compound & space group & system & method & remark & result \\
\hline
Sb$_3$S$_4$ & P2$_1$/c & - & r²SCAN+rVV10 & - & theoretical density 4.54 g/cm3; energy relative to competing phases 8 meV atom⁻¹; E$_{coh}$ 3.25 eV atom⁻¹ \\
ordered MgGe$_{0.5}$Si$_{0.5}$N$_2$ & Pmn2$_1$ & $\mathrm{C_{N}}$, 4b site (0.24, 0.81, 0.09) & HSE06 & further charges may be stable & transition level ε(0/−) measured from the VBM 1.71 eV; transition level ε(0/−) measured down from the CBM 2.26 eV \\